Simulation summary

orthorhombic LaCoZn₂ intermetallic (space group Cmcm, #63) / r2SCAN / bulk modulus 74 GPa
Mg8NiSn2 (space group Immm) / r2SCAN / bulk modulus 49 GPa
monoclinic Pd₈CuAl₂ intermetallic (space group C2/m, #12) / r2SCAN / bulk modulus 172 GPa
barium vanadate chloride apatite / r2SCAN / bulk modulus 61 GPa
orthorhombic Ag₅Pt intermetallic (space group Pmmm, #47) / PBEsol / bulk modulus 141 GPa
PbTb4Te3 (space group Pm-3m) / r²SCAN+rVV10 / bulk modulus 68 GPa
orthorhombic AgAuCuNbTe₄ (space group P222, #16) / PET-MAD-S 1.6 (machine-learned potential) / bulk modulus 27 GPa
tetragonal DyZn₁₂ intermetallic (space group I4/mmm, #139) / r2SCAN / bulk modulus 96 GPa